Calculated properties

- CaZnP [C2/m]: r2SCAN conventional cell volume 253.8 Å³, number of atoms in the cell 12, volume per atom 21.15 Å³
- Zn3V2O8 [P-1]: HSE06 conventional cell volume (Z = 1) 163.6 Å³, volume per atom 12.58 Å³
- CaCu4Sb12 [Im-3]: PET-OMat-S (machine-learned potential) conventional cell volume 867.5 Å³, number of atoms in the cell 34
- SrPdAs2 [Cmcm]: r²SCAN+rVV10 conventional cell volume (Z = 4) 381.6 Å³